First-principles data

crystal & symmetry & case & functional & isomeric shift of Sn referred to CaSnO$_{3}$ or SnO$_{2}$ [mm/s] & Sn Mössbauer ΔE$_{Q}$ [mm/s] & EFG V$_{zz}$ (Sn) [×10²¹ V/m²] & (V$_{xx}$ − V$_{yy}$)/V$_{zz}$ at the Sn site \\
\hline
Ba$_{2}$SrGa$_{2}$Sn$_{2}$ & No. 71 & 119Sn Mössbauer spectrum & r2SCAN meta-GGA & 1.92 & 0.94 & -10.4 & 0.76 \\